Computed values

Ag3TaI2F6 (C2/m); r²SCAN; quadrupole coupling size (I) 345 MHz; highest NQR line (I) 95.7 MHz
Sc3AsOS (P21/m); r²SCAN; quadrupole coupling size (O) 0.320 MHz; highest NQR line (O) 0.094 MHz; field gradient Vzz (S) -0.86 ×10²¹ V/m²; field gradient's asymmetry (S) 0.44; quadrupole coupling size (S) 1.45 MHz; highest NQR line (S) 0.747 MHz
Sc3Ru2Pd (P4/mmm); r²SCAN; quadrupole coupling size (Pd) 96.3 MHz; highest NQR line (Pd) 28.9 MHz
MnZnSb (P21/m); r²SCAN; quadrupole coupling size (Zn) 7.39 MHz; highest NQR line (Zn) 2.12 MHz; field gradient Vzz (Sb) -9.51 ×10²¹ V/m²; field gradient's asymmetry (Sb) 0.83; quadrupole coupling size (Sb) 125 MHz; highest NQR line (Sb) 34.0 MHz
K2Cu2MnCl6 (C2/m); r2SCAN+U+rVV10; quadrupole coupling size (Cu) 62.4 MHz; highest NQR line (Cu) 31.2 MHz; field gradient Vzz (Mn) 1.63 ×10²¹ V/m²; field gradient's asymmetry (Mn) 0.41; quadrupole coupling size (Mn) 13.0 MHz; highest NQR line (Mn) 3.79 MHz
CsRbAuF6 (Cm); r²SCAN; quadrupole coupling size (Rb) 2.75 MHz; highest NQR line (Rb) 1.38 MHz
BaSrFe4O8 (Cmc21); r2SCAN+U; quadrupole coupling size (Sr) 53.7 MHz; highest NQR line (Sr) 8.83 MHz
Rb2HfCl4F2 (C2/m); r2SCAN+rVV10; quadrupole coupling size (Hf) 3194 MHz; highest NQR line (Hf) 684 MHz; field gradient Vzz (Cl) 6.55 ×10²¹ V/m²; field gradient's asymmetry (Cl) 0.42; quadrupole coupling size (Cl) 12.9 MHz; highest NQR line (Cl) 6.65 MHz
VMoNi4 (C2/m); r²SCAN; quadrupole coupling size (Mo) 2.58 MHz; highest NQR line (Mo) 0.707 MHz
Ba2Ag2CoO2Se2 (I4/mmm); r²SCAN; quadrupole coupling size (O) 4.69 MHz; highest NQR line (O) 1.37 MHz; field gradient Vzz (Se) 13.8 ×10²¹ V/m²; field gradient's asymmetry (Se) 0.01
CuI2Cl (P21/m); r2SCAN+rVV10; quadrupole coupling size (I) 1892 MHz; highest NQR line (I) 552 MHz; field gradient Vzz (Cl) 7.12 ×10²¹ V/m²; field gradient's asymmetry (Cl) 0.64; quadrupole coupling size (Cl) 14.1 MHz; highest NQR line (Cl) 7.49 MHz
Sc3Pd2PtGa3 (P-62m); r²SCAN; quadrupole coupling size (Pd) 276 MHz; highest NQR line (Pd) 82.8 MHz; field gradient Vzz (Ga) 4.70 ×10²¹ V/m²; field gradient's asymmetry (Ga) 0.55; quadrupole coupling size (Ga) 19.4 MHz; highest NQR line (Ga) 10.2 MHz